First-principles data

Y2Bi3SbO8Br2 (I4mm)
functional: MACE-MPA-0+D3(BJ) (machine-learned potential)
unit cell volume (Z = 2): 541.1 Å³
volume per atom: 16.91 Å³

Ta₃As₂O₁₀F (C2, monoclinic)
functional: r²SCAN+rVV10
unit cell volume: 444.5 Å³
number of atoms in the cell: 32

RaWF6 (R-3m)
functional: DFT (PBEsol)
remark: doubtful: it relaxed to a cell whose proportions differ from the given one's by over 8%
unit cell volume (hexagonal axes, 24 atoms): 374.3 Å³

Al₂La₃ (Immm, orthorhombic)
functional: SG4
unit cell volume (10 atoms): 278.2 Å³

Ti₄C₃S (P6₃/mmc, hexagonal)
functional: r2SCAN meta-GGA
unit cell volume: 180.6 Å³
number of atoms in the cell: 16

SnNiCo₂ (P4/mmm, tetragonal)
functional: optB86b-vdW
unit cell volume (Z = 1): 50.66 Å³
volume per atom: 12.66 Å³

Zn₅O₄F₂ (Cm, monoclinic)
functional: r2SCAN meta-GGA
unit cell volume: 289.7 Å³
number of atoms in the cell: 22
volume per atom: 13.17 Å³

Ti2CGe MAX phase (P63/mmc)
functional: PET-OMat-S (machine-learned potential)
unit cell volume (Z = 2): 107.5 Å³

ThSe₂S (Pm, monoclinic)
functional: rVV10
unit cell volume: 228.9 Å³
number of atoms in the cell: 8

Ti2Ru6B (Fm-3m)
functional: r2SCAN meta-GGA
unit cell volume: 482.7 Å³
number of formula units Z: 4

IrWNbTi (F-43m, cubic)
functional: r2SCAN meta-GGA
unit cell volume (Z = 4): 253.0 Å³
volume per atom: 15.81 Å³

hafnium indium carbide (Hf₂InC) (R-3m, rhombohedral)
functional: HSE06 hybrid DFT
unit cell volume (hexagonal axes, Z = 3): 211.7 Å³
volume per atom: 17.64 Å³

BiSrS₂F (P4/nmm, tetragonal)
functional: r²SCAN+rVV10
unit cell volume (Z = 2): 225.8 Å³
volume per atom: 22.58 Å³

Bi₂YLaSe₄ (P4/mmm, tetragonal)
functional: DFT (PBE)
unit cell volume (Z = 1): 228.8 Å³
volume per atom: 28.60 Å³

NiPdCo₂Pt₄ (Amm2, orthorhombic)
functional: EAM (force field)
unit cell volume: 213.7 Å³
number of formula units Z: 2
volume per atom: 13.36 Å³

AgCo₂Hf₂ (P4/mbm, tetragonal)
functional: r2SCAN meta-GGA
unit cell volume: 158.0 Å³
number of formula units Z: 2
volume per atom: 15.80 Å³